DFT results

trigonal LaY<sub>2</sub>As<sub>3</sub> (space group P-3m1) was studied in r²SCAN+rVV10, where its permittivity at 633 nm (ε1) equals 8.4 and its permittivity at 633 nm (ε2) equals 9.7.
Within DFT (r2SCAN), monoclinic Ir<sub>2</sub>Zn<sub>6</sub>Ga (space group C2/m) is found to have a permittivity at 633 nm (ε1) of 4.7 and a permittivity at 633 nm (ε2) of 16.
Within DFT (r2SCAN), tetragonal MnPtAu<sub>2</sub> (space group P4/mmm) is found to have a permittivity at 633 nm (ε1) of -11 and a permittivity at 633 nm (ε2) of 28.
Within DFT (r2SCAN), rhombohedral Y<sub>2</sub>CTe (space group R-3m) is found to have a permittivity at 633 nm (ε1) of 9.8 and a permittivity at 633 nm (ε2) of 9.3.
Within DFT (r2SCAN), rhombohedral Ba<sub>2</sub>Sr<sub>3</sub>Al<sub>9</sub> (space group R-3m) is found to have a permittivity at 633 nm (ε1) of 2.4 and a permittivity at 633 nm (ε2) of 22.
hexagonal Tl<sub>5</sub>Ca<sub>3</sub>Cl<sub>12</sub> (space group P-62m) was studied in r²SCAN+rVV10, where its permittivity at 633 nm (ε1) equals 2.7 and its permittivity at 633 nm (ε2) equals 0.64.
Within DFT (r2SCAN), La3Ni2Si4 (space group C2/m) is found to have a permittivity at 633 nm (ε1) of 4.8 and a permittivity at 633 nm (ε2) of 13.
monoclinic Y<sub>2</sub>IrCu<sub>2</sub> (space group C2/c) was studied in DFT (r2SCAN), where its permittivity at 633 nm (ε1) equals 0.61 and its permittivity at 633 nm (ε2) equals 18.
Within DFT (r2SCAN), orthorhombic Sr<sub>3</sub>In<sub>11</sub> (space group Immm) is found to have a permittivity at 633 nm (ε1) of -7.8 and a permittivity at 633 nm (ε2) of 27.
tetragonal NbWMo (space group I4mm) was studied in DFT (r2SCAN), where its permittivity at 633 nm (ε1) equals -1.6 and its permittivity at 633 nm (ε2) equals 25.
Sc6Ni5Rh (space group Cmmm) was studied in DFT (r2SCAN), where its permittivity at 633 nm (ε1) equals -1.6 and its permittivity at 633 nm (ε2) equals 6.9.
monoclinic Li<sub>4</sub>RhIn (space group P2<sub>1</sub>/m) was studied in DFT (r2SCAN), where its permittivity at 633 nm (ε1) equals -9.4 and its permittivity at 633 nm (ε2) equals 14.
Within DFT (r2SCAN), BaCa2MgPd (space group P4/mmm) is found to have a permittivity at 633 nm (ε1) of -5.6 and a permittivity at 633 nm (ε2) of 9.5.
Within DFT (r2SCAN), tetragonal Ti<sub>5</sub>WRh<sub>4</sub> (space group P4/mmm) is found to have a permittivity at 633 nm (ε1) of 0.10 and a permittivity at 633 nm (ε2) of 20.
tetragonal Ba<sub>2</sub>MgAu<sub>4</sub>Si<sub>3</sub> (space group P-4m2) was studied in DFT (r2SCAN), where its permittivity at 633 nm (ε1) equals 0.11 and its permittivity at 633 nm (ε2) equals 17.
cubic Ti<sub>3</sub>PdN (space group Pm-3m) was studied in DFT (r2SCAN), where its permittivity at 633 nm (ε1) equals -1.0 and its permittivity at 633 nm (ε2) equals 20.
Within DFT (r2SCAN), TiVN2 (space group P4/mmm) is found to have a permittivity at 633 nm (ε1) of -13 and a permittivity at 633 nm (ε2) of 19.
hexagonal BaIr<sub>2</sub> (space group P6/mmm) was studied in DFT (r2SCAN), where its permittivity at 633 nm (ε1) equals 9.5 and its permittivity at 633 nm (ε2) equals 16.
tetragonal Mg<sub>14</sub>InSn (space group P4/mmm) was studied in DFT (r2SCAN), where its permittivity at 633 nm (ε1) equals -29 and its permittivity at 633 nm (ε2) equals 15.
Within r²SCAN+rVV10, orthorhombic Sr<sub>2</sub>BiTe (space group Cmcm) is found to have a permittivity at 633 nm (ε1) of 8.0 and a permittivity at 633 nm (ε2) of 6.8.
NbSiP (space group I4/mmm) was studied in DFT (r2SCAN), where its permittivity at 633 nm (ε1) equals 4.4 and its permittivity at 633 nm (ε2) equals 18.
Within r²SCAN+rVV10, Sr2P (space group R-3m) is found to have a permittivity at 633 nm (ε1) of 5.5 and a permittivity at 633 nm (ε2) of 2.6.
Within r²SCAN+rVV10, monoclinic Y<sub>4</sub>SbAsSe<sub>2</sub> (space group P2/m) is found to have a permittivity at 633 nm (ε1) of 4.6 and a permittivity at 633 nm (ε2) of 3.4.
tetragonal LaZrIr (space group P4/nmm) was studied in DFT (r2SCAN), where its permittivity at 633 nm (ε1) equals 0.15 and its permittivity at 633 nm (ε2) equals 15.